| compound | symmetry | theory | computed smallest direct band-gap energy Eg,dir [eV] |
|---|---|---|---|
| K7O12Cl | R-3, #148 | hybrid DFT (HSE06) | 2.36 |